tetragonal Cs2MnF5 in #123 by r2SCAN+U → magnetic moment 0.00 μ_B/atom
Ir6CoGa5 in Immm, (001) surface, 19.1 Å film by DFT-HSE06 → average DOS within approximately ±0.2 eV of the Fermi level 0.211 states/eV per atom, spin polarization near the Fermi level 1.99 %, max. atomic spin moment m_s 2.332 Bohr magnetons
tetragonal Ba8Rh3RuO16 in #139 by DFT-r2SCAN → d_NN(Ru–O) 1.96 Å, d_NN(Rh–O) 2.00 Å, d_NN(Ba–O) 2.67 Å
orthorhombic SrYCuTe3 in #63, electron carriers by HSE06+SOC → peak τ-scaled power factor σS²/τ at room temperature 3.6 ×10¹⁰ W/(m K² s), peak τ-scaled power factor σS²/τ at 600 K 10 ×10¹⁰ W/(m K² s), peak τ-scaled power factor σS²/τ at 900 K 18 ×10¹⁰ W/(m K² s)